{"formula": "CaSc₄Si₃", "sg": "Cmcm", "xc": "PBE", "unit cell volume (32 atoms) [Å³]": 671.4, "volume per atom [Å³]": 20.98}
{"formula": "ScSCl", "sg": "Pmmn", "xc": "PBE", "unit cell volume (6 atoms) [Å³]": 163.0, "volume per atom [Å³]": 27.17}
{"formula": "Heusler LiAg₂In", "xc": "CHGNet 0.3.0 (machine-learned potential)", "unit cell volume [Å³]": 294.1, "number of formula units Z": 4}
{"formula": "Na₂Ni(CN)₄·3H₂O", "sg": "P1̄", "xc": "r2SCAN+rVV10", "unit cell volume [Å³]": 920.0, "number of atoms in the cell": 80, "volume per atom [Å³]": 11.50}
{"formula": "LaY₃Pd₂", "sg": "Pmc2₁", "xc": "r²SCAN", "unit cell volume [Å³]": 317.8, "number of atoms in the cell": 12}
{"formula": "Nd₂Ti₂O₇", "sg": "Fd3̄m", "xc": "HSE06", "unit cell volume (88 atoms) [Å³]": 1090}
{"formula": "La₅Au₂N₂", "sg": "Ima2", "xc": "r2SCAN+rVV10", "unit cell volume [Å³]": 956.2, "number of atoms in the cell": 36}
{"formula": "Ti₂V₂CN₃", "sg": "Cmmm", "xc": "r²SCAN", "unit cell volume [Å³]": 146.8, "number of atoms in the cell": 16}
{"formula": "MoAuAl", "sg": "I4mm", "xc": "PBEsol", "unit cell volume (6 atoms) [Å³]": 92.87}
{"formula": "cubic Rb₂GeF₆", "sg": "Fm3̄m", "xc": "HSE06", "unit cell volume [Å³]": 652.0, "number of formula units Z": 4}
{"formula": "CoB", "sg": "P63/mmc", "xc": "PBEsol", "unit cell volume (4 atoms) [Å³]": 31.80}
{"formula": "Hf12IrPt3", "sg": "Fm-3", "xc": "PET-MAD-S 1.6 (machine-learned potential)", "unit cell volume (64 atoms) [Å³]": 1242, "volume per atom [Å³]": 19.41}
{"formula": "Ga₂GeSb", "sg": "I4̄2d", "xc": "r²SCAN", "unit cell volume [Å³]": 413.0, "number of atoms in the cell": 16, "volume per atom [Å³]": 25.81}
{"formula": "LiF", "xc": "PET-OMAD-S (machine-learned potential)", "unit cell volume [Å³]": 64.13, "number of atoms in the cell": 8}
{"formula": "Sb₅O₇I", "sg": "P2₁/c", "xc": "HSEsol", "unit cell volume (Z = 4) [Å³]": 982.8}
{"formula": "YTaIBr₇", "sg": "P1", "xc": "PBE+D3(BJ)", "unit cell volume [Å³]": 336.4, "number of atoms in the cell": 10, "volume per atom [Å³]": 33.64}
{"formula": "orthorhombic AgTaO3", "sg": "Cmcm", "xc": "HSE06", "unit cell volume (Z = 8) [Å³]": 486.8}
{"formula": "Li2CaSiO4", "sg": "I-42m", "xc": "PBEsol", "unit cell volume (Z = 2) [Å³]": 162.7, "volume per atom [Å³]": 10.17}
{"formula": "K2NiCl5", "sg": "I4mm", "xc": "r2SCAN50", "unit cell volume [Å³]": 445.4, "number of atoms in the cell": 16, "volume per atom [Å³]": 27.84}
{"formula": "AgPd4O8", "sg": "R-3m", "xc": "r²SCAN", "unit cell volume (hexagonal axes) [Å³]": 545.6, "number of atoms in the cell": 39}
{"formula": "O3-NaCoO₂", "xc": "LAK", "unit cell volume (hexagonal axes) [Å³]": 114.5, "number of atoms in the cell": 12}
{"formula": "Gd3MgH8", "sg": "Pm-3m", "xc": "r²SCAN", "unit cell volume (Z = 1) [Å³]": 137.6}
{"formula": "In2GaPSb2", "sg": "P3m1", "xc": "PBE+D3(BJ)", "unit cell volume [Å³]": 177.1, "number of atoms in the cell": 6}
{"formula": "Ta₂O₅", "sg": "Cmmm", "xc": "SevenNet-l3i5 (machine-learned potential)", "unit cell volume [Å³]": 198.1, "number of formula units Z": 2, "volume per atom [Å³]": 14.15}
{"formula": "Cs₃KAg₂As₂", "sg": "Pm", "xc": "r2SCAN+rVV10", "unit cell volume [Å³]": 273.3, "number of formula units Z": 1}
{"formula": "Al₂GaP₂As", "sg": "P3m1", "xc": "PET-OMat-S (machine-learned potential)", "unit cell volume (6 atoms) [Å³]": 130.4, "volume per atom [Å³]": 21.74}
{"formula": "ScGa₂YN₄", "sg": "Pmm2", "xc": "PBEsol", "unit cell volume [Å³]": 108.7, "number of formula units Z": 1}
{"formula": "Y₂S₂Te", "sg": "Immm", "xc": "MACE-MPA-0 (machine-learned potential)", "unit cell volume [Å³]": 310.2, "number of atoms in the cell": 10}
{"formula": "ferroelectric LiNbO3", "sg": "R3c", "xc": "PBEsol", "unit cell volume (hexagonal axes, Z = 6) [Å³]": 315.6}
{"formula": "Ba3TiO5", "sg": "I4/mcm", "xc": "r²SCAN", "unit cell volume (Z = 4) [Å³]": 635.4}
{"formula": "LuOCl", "sg": "P4/nmm", "xc": "r²SCAN", "unit cell volume (Z = 2) [Å³]": 96.84}
{"formula": "ZrTe5", "sg": "Cmcm", "xc": "r2SCAN+D3(BJ)", "unit cell volume (Z = 4) [Å³]": 811.4}